With r2SCAN+rVV10, we obtain for a RuO2(110) contact to single-layer HfS2 a unrelaxed work of separation of 0.329 J/m², a spacing of 2.433 Å, a work function of the contact of 5.498 eV and a change of vacuum level on adding the sheet of 0.024 eV.